Computed values

C3H4AgN3 (space group #33), holes
functional: r2SCAN+SOC
absolute Seebeck coefficient S(T = 900 K) at doping level N = 1e+18 cm⁻³: 797 μV/K
absolute Seebeck coefficient S(T = 900 K) at doping level N = 1e+19 cm⁻³: 599 μV/K
absolute Seebeck coefficient S(T = 900 K) at doping level N = 1e+20 cm⁻³: 400 μV/K
absolute Seebeck coefficient S(T = 900 K) at doping level N = 1e+21 cm⁻³: 201 μV/K

CaIn2 (space group P63/mmc), holes
functional: r2SCAN+SOC
remark: The undoped crystal's own electrons and holes change the coefficient by 10 μV/K or more up to 10²⁰ per cm³ at 300 K, up to 10²¹ at 600 K and up to 10²¹ at 900 K, and the second set's often at heavier doping and lower temperature too. Those values, of which some even have their sign reversed, hang on the overlap, and on giving electrons and holes the same relaxation time. r2SCAN can close a real gap. HSE06 gives these bands no gap
absolute Seebeck coefficient S(T = 900 K) at doping level N = 1e+18 cm⁻³: -38 μV/K
absolute Seebeck coefficient S(T = 900 K) at doping level N = 1e+19 cm⁻³: -37 μV/K
absolute Seebeck coefficient S(T = 900 K) at doping level N = 1e+20 cm⁻³: -33 μV/K
absolute Seebeck coefficient S(T = 900 K) at doping level N = 1e+21 cm⁻³: 23 μV/K

MgHg2Te3 (space group #9), electrons
functional: r2SCAN+SOC
remark: The undoped crystal's own electrons and holes change the coefficient by 10 μV/K or more up to 10¹⁸ per cm³ at 900 K, and the second set's often at heavier doping and lower temperature too. Those values hang on the gap, and on giving electrons and holes the same relaxation time. r2SCAN usually makes a gap too narrow. HSE06 gives these bands a gap of 0.77 eV
absolute Seebeck coefficient S(T = 900 K) at doping level N = 1e+18 cm⁻³: -228 μV/K
absolute Seebeck coefficient S(T = 900 K) at doping level N = 1e+19 cm⁻³: -147 μV/K

ordered AgBSe1.5S0.5 (space group #5), holes
functional: r2SCAN+SOC
absolute Seebeck coefficient S(T = 900 K) at doping level N = 1e+18 cm⁻³: 796 μV/K
absolute Seebeck coefficient S(T = 900 K) at doping level N = 1e+19 cm⁻³: 597 μV/K
absolute Seebeck coefficient S(T = 900 K) at doping level N = 1e+20 cm⁻³: 400 μV/K
absolute Seebeck coefficient S(T = 900 K) at doping level N = 1e+21 cm⁻³: 209 μV/K

ordered Ba0.25Sr0.75TiO3 (space group #107), electrons
functional: HSE06+SOC
absolute Seebeck coefficient S(T = 900 K) at doping level N = 1e+18 cm⁻³: -694 μV/K
absolute Seebeck coefficient S(T = 900 K) at doping level N = 1e+19 cm⁻³: -497 μV/K
absolute Seebeck coefficient S(T = 900 K) at doping level N = 1e+20 cm⁻³: -306 μV/K
absolute Seebeck coefficient S(T = 900 K) at doping level N = 1e+21 cm⁻³: -152 μV/K

Bi2Te3 (space group #12), electrons
functional: r2SCAN+SOC
remark: The undoped crystal's own electrons and holes change the coefficient by 10 μV/K or more up to 10¹⁹ per cm³ at 300 K, up to 10¹⁹ at 600 K and up to 10²⁰ at 900 K, and the second set's often at heavier doping and lower temperature too. Those values hang on the gap, and on giving electrons and holes the same relaxation time. r2SCAN usually makes a gap too narrow. HSE06 gives these bands a gap of 0.13 eV
absolute Seebeck coefficient S(T = 900 K) at doping level N = 1e+18 cm⁻³: -23 μV/K
absolute Seebeck coefficient S(T = 900 K) at doping level N = 1e+19 cm⁻³: -33 μV/K
absolute Seebeck coefficient S(T = 900 K) at doping level N = 1e+20 cm⁻³: -92 μV/K
absolute Seebeck coefficient S(T = 900 K) at doping level N = 1e+21 cm⁻³: -53 μV/K

CaRh2B2 (space group #70), electrons
functional: r2SCAN+SOC
remark: The undoped crystal's own electrons and holes change the coefficient by 10 μV/K or more up to 10²¹ per cm³ at 300 K, up to 10²¹ at 600 K and up to 10²¹ at 900 K, and the second set's often at heavier doping and lower temperature too. Those values, of which some even have their sign reversed, hang on the overlap, and on giving electrons and holes the same relaxation time. r2SCAN can close a real gap. HSE06 gives these bands no gap
absolute Seebeck coefficient S(T = 900 K) at doping level N = 1e+18 cm⁻³: 16 μV/K
absolute Seebeck coefficient S(T = 900 K) at doping level N = 1e+19 cm⁻³: 16 μV/K
absolute Seebeck coefficient S(T = 900 K) at doping level N = 1e+20 cm⁻³: 14 μV/K
absolute Seebeck coefficient S(T = 900 K) at doping level N = 1e+21 cm⁻³: -4 μV/K

AgBi2RhO6 (space group #146), electrons
functional: r2SCAN+SOC
remark: The undoped crystal's own electrons and holes change the coefficient by 10 μV/K or more up to 10¹⁹ per cm³ at 300 K, up to 10²⁰ at 600 K and up to 10²⁰ at 900 K, and the second set's often at heavier doping and lower temperature too. Those values hang on the gap, and on giving electrons and holes the same relaxation time. r2SCAN usually makes a gap too narrow. HSE06 gives these bands a gap of 0.86 eV
absolute Seebeck coefficient S(T = 900 K) at doping level N = 1e+18 cm⁻³: -100 μV/K
absolute Seebeck coefficient S(T = 900 K) at doping level N = 1e+19 cm⁻³: -105 μV/K
absolute Seebeck coefficient S(T = 900 K) at doping level N = 1e+20 cm⁻³: -143 μV/K
absolute Seebeck coefficient S(T = 900 K) at doping level N = 1e+21 cm⁻³: -136 μV/K

ZnIn2Se2S2 (space group #1), holes
functional: r2SCAN+SOC
absolute Seebeck coefficient S(T = 900 K) at doping level N = 1e+18 cm⁻³: 702 μV/K
absolute Seebeck coefficient S(T = 900 K) at doping level N = 1e+19 cm⁻³: 504 μV/K
absolute Seebeck coefficient S(T = 900 K) at doping level N = 1e+20 cm⁻³: 313 μV/K
absolute Seebeck coefficient S(T = 900 K) at doping level N = 1e+21 cm⁻³: 153 μV/K

Al7BN8 (space group #8), holes
functional: r2SCAN+SOC
absolute Seebeck coefficient S(T = 900 K) at doping level N = 1e+18 cm⁻³: 783 μV/K
absolute Seebeck coefficient S(T = 900 K) at doping level N = 1e+19 cm⁻³: 585 μV/K
absolute Seebeck coefficient S(T = 900 K) at doping level N = 1e+20 cm⁻³: 390 μV/K
absolute Seebeck coefficient S(T = 900 K) at doping level N = 1e+21 cm⁻³: 214 μV/K

C2H3AgN4 (space group #15), holes
functional: r2SCAN+SOC
absolute Seebeck coefficient S(T = 900 K) at doping level N = 1e+18 cm⁻³: 789 μV/K
absolute Seebeck coefficient S(T = 900 K) at doping level N = 1e+19 cm⁻³: 591 μV/K
absolute Seebeck coefficient S(T = 900 K) at doping level N = 1e+20 cm⁻³: 392 μV/K
absolute Seebeck coefficient S(T = 900 K) at doping level N = 1e+21 cm⁻³: 192 μV/K

NaH2AsO4·H2O (space group P21/m), electrons
functional: r2SCAN+SOC
absolute Seebeck coefficient S(T = 900 K) at doping level N = 1e+18 cm⁻³: -562 μV/K
absolute Seebeck coefficient S(T = 900 K) at doping level N = 1e+19 cm⁻³: -365 μV/K
absolute Seebeck coefficient S(T = 900 K) at doping level N = 1e+20 cm⁻³: -180 μV/K

AuAsS (space group #29), holes
functional: HSE06+SOC
absolute Seebeck coefficient S(T = 900 K) at doping level N = 1e+18 cm⁻³: 325 μV/K
absolute Seebeck coefficient S(T = 900 K) at doping level N = 1e+19 cm⁻³: 477 μV/K
absolute Seebeck coefficient S(T = 900 K) at doping level N = 1e+20 cm⁻³: 288 μV/K
absolute Seebeck coefficient S(T = 900 K) at doping level N = 1e+21 cm⁻³: 105 μV/K

NaInW2O8 (space group P2/c), holes
functional: HSE06+SOC
absolute Seebeck coefficient S(T = 900 K) at doping level N = 1e+18 cm⁻³: 824 μV/K
absolute Seebeck coefficient S(T = 900 K) at doping level N = 1e+19 cm⁻³: 626 μV/K
absolute Seebeck coefficient S(T = 900 K) at doping level N = 1e+20 cm⁻³: 428 μV/K
absolute Seebeck coefficient S(T = 900 K) at doping level N = 1e+21 cm⁻³: 233 μV/K

CrB-type ZrSi, electrons
functional: HSE06+SOC
absolute Seebeck coefficient S(T = 900 K) at doping level N = 1e+18 cm⁻³: -30 μV/K
absolute Seebeck coefficient S(T = 900 K) at doping level N = 1e+19 cm⁻³: -30 μV/K
absolute Seebeck coefficient S(T = 900 K) at doping level N = 1e+20 cm⁻³: -30 μV/K
absolute Seebeck coefficient S(T = 900 K) at doping level N = 1e+21 cm⁻³: -30 μV/K

Si2(CN2)N2 (space group Aea2), electrons
functional: r2SCAN+SOC
absolute Seebeck coefficient S(T = 900 K) at doping level N = 1e+18 cm⁻³: -734 μV/K
absolute Seebeck coefficient S(T = 900 K) at doping level N = 1e+19 cm⁻³: -536 μV/K
absolute Seebeck coefficient S(T = 900 K) at doping level N = 1e+20 cm⁻³: -340 μV/K
absolute Seebeck coefficient S(T = 900 K) at doping level N = 1e+21 cm⁻³: -163 μV/K